Computed values

| Formula | Space group | Method | Remark | Result |
|---|---|---|---|---|
| tetragonal Cd$_4$S$_5$Zn | I$\bar{4}$m2, #119 | CAM-B3LYP | - | conventional cell volume 488.1 Å³; number of formula units Z 2; volume per atom 24.40 Å³ |
| rhombohedral AcISnTh | R3m, #160 | r2SCAN | - | cell volume (hexagonal axes) 438.1 Å³; number of atoms in the cell 12 |
| trigonal F$_6$LiNaTi | P312, #149 | OFR2 | - | cell volume 101.5 Å³; number of formula units Z 1; volume per atom 11.28 Å³ |
| orthorhombic Hg$_2$MgSe$_3$ | Cmc2$_1$, #36 | PBEsol | - | volume of the unit cell (Z = 4) 669.7 Å³ |
| triclinic Hf$_2$In$_4$O$_{12}$Sn | P1, #1 | PBEsol | - | volume of the unit cell (19 atoms) 232.2 Å³; volume per atom 12.22 Å³ |
| tetragonal Ba$_2$O$_6$TaTi | P4/mmm, #123 | SevenNet-0 (machine-learned potential) | - | volume of the conventional unit cell 137.4 Å³; number of atoms in the cell 10; volume per atom 13.74 Å³ |
| tetragonal Co$_3$MnNi$_{12}$ | P4/mmm, #123 | r2SCAN | doubtful: the cell isn't fully relaxed | cell volume 172.1 Å³; number of atoms in the cell 16 |
| monoclinic Ba$_4$NPd | C2/m, #12 | r2SCAN+rVV10 | - | conventional cell volume (Z = 2) 478.8 Å³ |